DFT results

Task: estimate the r2SCAN+rVV10 result for the P6̄m2 tungsten carbide (101̄0)/I4/mmm lanthanum oxytelluride (101) interface, lattice match 2.
Answer: closest atomic contact across the interface 2.77 Å and potential step due to the interface dipole 2.57 eV

Task: estimate the r2SCAN+rVV10 result for the P6₃/mmc dihafnium sulfide (0001)/Pmn2₁ copper zinc silicon sulfide (110) interface.
Answer: closest atomic contact across the interface 2.49 Å and potential step due to the interface dipole -0.28 eV

Q: What does r2SCAN+rVV10 give for the Fm3̄m lead(111)/P6₃/mmc molybdenum ditelluride (0001) interface?
A: The closest atomic contact across the interface is 3.78 Å and the potential step due to the interface dipole is -0.54 eV.

Task: estimate the r2SCAN+rVV10 result for the P4/mmm titanium aluminide (110)/I4/mmm Sr₃Ti₂O₇(001) interface.
Answer: closest atomic contact across the interface 1.90 Å and potential step due to the interface dipole 2.86 eV

Task: estimate the r2SCAN+rVV10 result for the P6₃/mmc erbium(101̄1)/C2/c zinc metasilicate (110) interface.
Answer: closest atomic contact across the interface 2.18 Å and potential step due to the interface dipole -1.02 eV

Task: estimate the r2SCAN+rVV10 result for the Fdd2 Ba₃P₄(100)/Pnma calcium scandate (001) interface.
Answer: closest atomic contact across the interface 2.61 Å

Task: estimate the r2SCAN+rVV10 result for the R3̄m bismuth(0001)/Pnma germanium selenide (100) interface.
Answer: closest atomic contact across the interface 3.26 Å and potential step due to the interface dipole -0.265 eV

Q: What does r2SCAN+rVV10 give for the P4̄3m copper niobium selenide (100)/I4̄ CZTSe(001) interface?
A: The closest atomic contact across the interface is 2.36 Å.

Task: estimate the r2SCAN+rVV10 result for Cmcm CaTi2O4(001) on P63/mmc InGaO3(0001).
Answer: closest atomic contact across the interface 2.26 Å and potential step due to the interface dipole -0.94 eV

Q: What does r2SCAN+rVV10 give for the I4₁md tantalum phosphide (001)/Fd3̄m germanium(111) interface?
A: The closest atomic contact across the interface is 2.56 Å.

Q: What does r2SCAN+rVV10 give for the Fd3̄m ZrMo₂(110)/Fdd2 gold(III) oxide (010) interface?
A: The closest atomic contact across the interface is 1.96 Å and the potential step due to the interface dipole is -2.75 eV.

Task: estimate the r2SCAN+rVV10 result for the P6₃/mmc tungsten disulfide (0001)/P6₃mc gallium nitride (0001)A interface.
Answer: closest atomic contact across the interface 1.61 Å

Task: estimate the r2SCAN+rVV10 result for the Pnnm Pd₂B(010)/I4̄2d copper indium sulfide (110) interface.
Answer: closest atomic contact across the interface 2.04 Å and potential step due to the interface dipole -0.59 eV

Q: What does r2SCAN+rVV10 give for the P4/mmm Sr₂Nb₅O₉(001)/I4₁/amd hafnium silicate (110) interface?
A: The closest atomic contact across the interface is 2.30 Å and the potential step due to the interface dipole is -0.83 eV.

Q: What does r2SCAN+rVV10 give for F-43m BP(100) on R-3m AgScO2(01-12)?
A: The closest atomic contact across the interface is 1.38 Å and the potential step due to the interface dipole is 1.62 eV.

Task: estimate the r2SCAN+rVV10 result for the Im3̄m niobium(110)/C2/m gallium oxide (100) interface.
Answer: closest atomic contact across the interface 2.08 Å and potential step due to the interface dipole 0.56 eV

Task: estimate the r2SCAN+rVV10 result for the Pmmn TaNi₃(100)/P6₃mc beryllium oxide (101̄0) interface.
Answer: closest atomic contact across the interface 2.02 Å and potential step due to the interface dipole 1.20 eV

Q: What does r2SCAN+rVV10 give for the Pm3̄m TiRu(110)/Pmn2₁ Cu₂MgSiSe₄(010) interface?
A: The closest atomic contact across the interface is 2.28 Å and the potential step due to the interface dipole is -0.0873 eV.

Q: What does r2SCAN+rVV10 give for the P6₃/mmc AlTi₄N₃(0001)/P1̄ HZO(001) [baddeleyite (001)] interface?
A: The closest atomic contact across the interface is 1.87 Å and the potential step due to the interface dipole is 0.87 eV.

Task: estimate the r2SCAN+rVV10 result for the P6₃/mmc hafnium(0001)/I4/mmm Ba₄Sb₂O(001) interface.
Answer: closest atomic contact across the interface 2.97 Å and potential step due to the interface dipole 2.25 eV

Q: What does r2SCAN+rVV10 give for the Fm3̄m cobalt(100)/Pmc2₁ AlGaN₂(010) [wurtzite (10-10)] interface?
A: The closest atomic contact across the interface is 2.03 Å and the potential step due to the interface dipole is -0.0264 eV.

Task: estimate the r2SCAN+rVV10 result for Pn-3m Cu2O(110) on P-4m2 InGaAs2(100) [zincblende (110)].
Answer: closest atomic contact across the interface 2.24 Å and potential step due to the interface dipole -0.41 eV

Q: What does r2SCAN+rVV10 give for the Fm3̄m lead(111)/P6₃cm gadolinium indate (112̄0) interface?
A: The closest atomic contact across the interface is 2.34 Å and the potential step due to the interface dipole is 0.239 eV.

Q: What does r2SCAN+rVV10 give for the Pnma barium bromide (100)/F4̄3m boron nitride (100) interface?
A: The closest atomic contact across the interface is 2.12 Å.

Q: What does r2SCAN+rVV10 give for the R32 nickel subsulfide (011̄2)/C2/c zirconium molybdate (001) interface?
A: The closest atomic contact across the interface is 1.81 Å and the potential step due to the interface dipole is -0.705 eV.

Q: What does r2SCAN+rVV10 give for the Cmc2₁ molybdenum diphosphide (010)/Pmn2₁ AgCu₂PS₄(110) interface?
A: The closest atomic contact across the interface is 2.27 Å and the potential step due to the interface dipole is 0.0740 eV.

Q: What does r2SCAN+rVV10 give for Fm-3m Cu(111) on I-4 BPO4(100)?
A: The closest atomic contact across the interface is 2.29 Å and the potential step due to the interface dipole is 0.630 eV.

Task: estimate the r2SCAN+rVV10 result for R-3m LaSb5O12(10-14) on Cc Cu2GeS3(010).
Answer: closest atomic contact across the interface 1.62 Å

Task: estimate the r2SCAN+rVV10 result for the Pnnm nickel diantimonide (010)/Pm3̄n V₃Sn(100) interface.
Answer: closest atomic contact across the interface 2.56 Å and work function of NiSb₂ minus that of V₃Sn 1.22 eV

Q: What does r2SCAN+rVV10 give for the Fm3̄m copper(110)/R3m indium monoselenide (0001) interface, lattice match 2?
A: The closest atomic contact across the interface is 2.37 Å and the potential step due to the interface dipole is 0.211 eV.

Q: What does r2SCAN+rVV10 give for the Im3̄m cesium(110)/P3̄m1 magnesium bromide (0001) interface?
A: The closest atomic contact across the interface is 3.74 Å and the potential step due to the interface dipole is 0.0241 eV.

Task: estimate the r2SCAN+rVV10 result for the P3̄m1 titanium ditelluride (0001)/Pbcm lead(II) oxide (100) interface.
Answer: closest atomic contact across the interface 3.72 Å and potential step due to the interface dipole 0.33 eV